compound, symmetry, functional, resistivity at 300 K (a) [μΩ cm], resistivity at 300 K (c) [μΩ cm]
La2NiPt3Si4, "P-4m2, tetragonal", PBEsol + spin-orbit coupling, 40, 160
LaCu2Si2, "I4/mmm, tetragonal", DFT-r2SCAN, 13, 12
Mg2Ni3Al, "R-3m, rhombohedral", DFT-r2SCAN, 13, 5.6
LuFe4Al8, "I4/mmm, tetragonal", DFT-PBEsol, 18, 34